Computed values

Within r²SCAN, the (0 0 1) surface of barium niobium oxide (Ba$_2$NbO$_4$) (I4/mmm) (O termination above Ba) is found to have a tensile surface stress averaged over directions of 0.7 N/m.